Simulation summary

r2SCAN predicts that orthorhombic PdMg4Ca in Pmma, no. 51 has a magnitude of the Pd quadrupole coupling constant of 43.5 MHz and a frequency of the uppermost Pd NQR line of 12.8 MHz.
r2SCAN gives Pd5In2Ge in Pbam a magnitude of the Ge quadrupole coupling constant of 36.9 MHz and a frequency of the uppermost Ge NQR line of 6.08 MHz.
r2SCAN predicts that cubic RuLuRa2O6 in Fm-3m, no. 225 has a magnitude of the O quadrupole coupling constant of 3.99 MHz and a frequency of the uppermost O NQR line of 1.20 MHz.
r²SCAN+U predicts that monoclinic NiPt2O6As in C2/c, no. 15 has a magnitude of the As quadrupole coupling constant of 137 MHz and a frequency of the uppermost As NQR line of 70.3 MHz.
r2SCAN predicts that tetragonal Ga3ZnRh4Sr2 in P-4m2, no. 115 has a magnitude of the Zn quadrupole coupling constant of 3.45 MHz and a frequency of the uppermost Zn NQR line of 1.03 MHz.
r2SCAN predicts that B33 NiHf in Cmcm, no. 63 has a magnitude of the Ni quadrupole coupling constant of 20.2 MHz and a frequency of the uppermost Ni NQR line of 10.4 MHz.
r2SCAN predicts that tetragonal NbTi2As2 in P4/mbm, no. 127 has a magnitude of the Nb quadrupole coupling constant of 35.5 MHz, a frequency of the uppermost Nb NQR line of 5.92 MHz, an EFG tensor eigenvalue V_zz for As of 6.09 ×10²¹ V/m², an arsenic electric field gradient (EFG) asymmetry parameter of 0.55, a magnitude of the As quadrupole coupling constant of 45.8 MHz and a frequency of the uppermost As NQR line of 24.0 MHz.
r2SCAN gives tetragonal CmMnSbO in P4/nmm, no. 129 a magnitude of the Sb quadrupole coupling constant of 38.9 MHz, a frequency of the uppermost Sb NQR line of 11.6 MHz, an EFG tensor eigenvalue V_zz for O of -0.34 ×10²¹ V/m², an oxygen electric field gradient (EFG) asymmetry parameter of 0.33, a magnitude of the O quadrupole coupling constant of 0.212 MHz and a frequency of the uppermost O NQR line of 0.062 MHz.